Calculated properties

When VMn₂Ru in F-43m is calculated with DFT-r2SCAN, the cell volume V is 218.4 Å³ and the number of formula units Z is 4. We ran r2SCAN+rVV10 on AuSn₂ in Pa-3 and found that its cell volume V (Z = 4) is 296.6 Å³.